Computed values

Calculations on SrMg2Sb2 (P-3m1) (carriers: electrons) with DFT-HSE06 yield a min[E_CB2(k) − E_CB1(k)] for k near the CBM (HSE06, up to 5 eV) of 1.11 eV.